[PET-OMat-S (machine-learned potential)] Ni2GeSi (space group Pmc21): unit-cell volume = 103.1 Å³, number of atoms in the cell = 8, volume per atom = 12.89 Å³
[r²SCAN+U] CrPO4 (space group Imma): unit-cell volume = 853.9 Å³, number of atoms in the cell = 72, volume per atom = 11.86 Å³
[PET-OMat-S (machine-learned potential)] TeMoO₆ (space group #25): unit-cell volume (8 atoms) = 112.4 Å³
[revTPSS] alpha-tin: unit-cell volume = 282.5 Å³, number of atoms in the cell = 8
[r²SCAN+U] Tl₂CuMnCl₆ (space group #63): unit-cell volume (40 atoms) = 955.6 Å³, volume per atom = 23.89 Å³
[r²SCAN+rVV10] Ag2TcBr6 (space group R-3): unit-cell volume (hexagonal axes, Z = 3) = 710.1 Å³
[r2SCAN] LaSc3O6 (space group P63/mmc): unit-cell volume (20 atoms) = 253.6 Å³
[PBE] beryllium aluminate (BeAl₂O₄) (space group #62): unit-cell volume = 234.6 Å³, number of formula units Z = 4